ordered Mg0.5Cd0.5S0.5Se0.5 (No. 25) by DFT-r2SCAN → lowest Γ-point phonon frequency excluding acoustic modes (imaginary reported as negative) 66.41 1/cm, linear CTE α_avg (300 K) 4.671 ppm/K, thermodynamic Grüneisen parameter γth at 300 K 0.524, heat capacity Cp at 300 K 46.14 J/(mol K), S at 298.15 K 68.10 J/(mol K)
Co3IrSi4 (No. 146) by DFT-r2SCAN → lowest Γ-point phonon frequency excluding acoustic modes (imaginary reported as negative) 148.1 1/cm, linear CTE α_avg (300 K) 8.565 ppm/K, in-plane (⊥ c) coefficient of linear thermal expansion at 300 K 8.674 ppm/K, αc at 300 K 8.348 ppm/K, thermodynamic Grüneisen parameter γth at 300 K 2.038, heat capacity Cp at 300 K 174.48 J/(mol K)
4H-SiC, at 7.5 GPa by DFT-PBEsol → lowest Γ-point phonon frequency excluding acoustic modes (imaginary reported as negative) 188.1 1/cm, linear CTE α_avg (300 K) 1.849 ppm/K, in-plane (⊥ c) coefficient of linear thermal expansion at 300 K 1.812 ppm/K, αc at 300 K 1.923 ppm/K, thermodynamic Grüneisen parameter γth at 300 K 0.637, heat capacity Cp at 300 K 26.40 J/(mol K); vs experiment: SiC (4H, P63mc) at ambient pressure: linear thermal expansion coefficient = 4 10⁻⁶/K, linear thermal expansion coefficient = 4.2 10⁻⁶/K (in the basal plane), linear thermal expansion coefficient = 4.68 10⁻⁶/K (along c), heat capacity = 27.6 J/(mol K) (298 K); SiC (phase not stated) at ambient pressure: Grüneisen parameter = 0.76 (300 K)
scheelite-type VYO4 (No. 88) by DFT-r2SCAN → lowest Γ-point phonon frequency excluding acoustic modes (imaginary reported as negative) 152.9 1/cm, linear CTE α_avg (300 K) 6.295 ppm/K, thermodynamic Grüneisen parameter γth at 300 K 1.125, heat capacity Cp at 300 K 111.06 J/(mol K), S at 298.15 K 106.62 J/(mol K); vs experiment: VYO4 (I41/amd): linear thermal expansion coefficient = 7.3 10⁻⁶/K, heat capacity = 104 J/(mol K) (single crystal, 300 K)